Q: What does DFT-r2SCAN give for Co$_{4}$Cr$_{3}$Ge$_{2}$ (space group P$\bar{3}$m1)?
A: The near-Fermi-level density of states (DOS, window half-width ≈ 0.2 eV) is 0.614 states/eV per atom, the spin polarization near the Fermi level is 35.59 % and the maximum spin magnetic moment on a single atom is 2.547 μB.

Q: What does r2SCAN+rVV10 give for a disordered solid solution of Pb$_{x}$Mn$_{1-x}$Se (x = 0.75) (space group Fm$\bar{3}$m)?
A: The mixing energy is 45.1 meV/atom, the interaction parameter of mixing Ω$_{mix}$ is 0.481 eV per shared site, the density ρ is 7.69 g/cm^3 and the volume in excess of the Vegard's law prediction is 1.5 %.

Q: What does r2SCAN+U give for GaMnMgO$_{4}$ (space group P4$_{1}$22)?
A: The rigidity modulus is 72.5 GPa, the E-modulus is 190 GPa, the Poisson coefficient is 0.31, the density ρ is 4.75 g/cm^3, the incompressibility K is 167 GPa and the universal anisotropy is 1.0.

Task: estimate the r2SCAN+rVV10 result for non-crystalline Al$_{2}$O$_{3}$–HfO$_{2}$–TiO$_{2}$ (48.1 mol% Al$_{2}$O$_{3}$, 28.1 mol% HfO$_{2}$, 23.7 mol% TiO$_{2}$) (remark: a learned potential made the glass; this method failed its lab check; its conductivities tend to be low).
Answer: thermal conductivity at 100 K from Allen-Feldman theory 0.440 W m-1 K-1, thermal conductivity at 150 K from Allen-Feldman theory 0.694 W m-1 K-1, thermal conductivity at 200 K from Allen-Feldman theory 0.895 W m-1 K-1, thermal conductivity at 250 K from Allen-Feldman theory 1.05 W m-1 K-1, thermal conductivity at 400 K from Allen-Feldman theory 1.30 W m-1 K-1 and thermal conductivity at 500 K from Allen-Feldman theory 1.38 W m-1 K-1

Task: estimate the DFT-r2SCAN result for RhZrGe (space group Pnma).
Answer: average interband ε₂ between 800 and 2500 nm 25

Task: estimate the DFT-r2SCAN result for HfYbO$_{3}$ (space group Pnma).
Answer: heat of formation -3.61 eV atom⁻¹

Task: estimate the r2SCAN+rVV10 with HSE06 band edges result for Ni on Si's site in SiSe2 (space group I-42d).
Answer: E$_{ZPL}$ (hole capture, initial charge -2) 1.95 eV, Franck-Condon shift d$_{FC}$ for capture of a hole by a center of charge -2 0.27 eV, mean phonon energy ħω for hole capture at q = -2 32 meV, Huang–Rhys factor (lower bound) for hole capture in the -2 charge state 8.4, classical barrier ΔE$_{b}$ for non-radiative hole capture in the -2 charge state 2.64 eV and emission peak energy for radiative hole capture in charge state -2 1.68 eV

Task: estimate the HSE06 with spin-orbit coupling result for rhombohedral B$_{4}$C (structure from r2SCAN relaxation).
Answer: calculated minimum vertical gap between the valence and conduction bands 2.55 eV
When it is measured, the band gap is 2.09 eV (boron carbide, exact stoichiometry not stated; later revised value).

Q: What does r2SCAN with spin–orbit coupling give for PtY$_{6}$I$_{10}$ (space group P$\bar{1}$)?
A: The SOC-induced valence-band spin splitting is 0.00 meV, the valence-band spin-splitting strength α$_{v}$ is 0.00 eV Å, the CB spin splitting is 0.00 meV and the spin-splitting coefficient α for conduction electrons is 0.00 eV Å.

Q: What does r2SCAN+U give for TiAmSiO$_{5}$ (space group Cc)?
A: The VB1–VB2 splitting in the spin channel of the VBM is 0.18 eV.

Task: estimate the DFT-HSE06 result for a nitrogen atom occupying a phosphorus lattice site in SnBa$_{3}$P$_{3}$ (space group P2$_{1}$/c) (crystallographic site 4e, x/a = 0.34, y/b = 0.03, z/c = 0.08) (remark: further charges may be stable).
Answer: transition level ε(0/2−) measured from the VBM 1.01 eV and transition level ε(0/2−) measured down from the CBM 0.37 eV

Q: What does TM give for Ca3SnSe4 (space group Cmmm)?
A: The heat of formation is -1.66 eV atom⁻¹.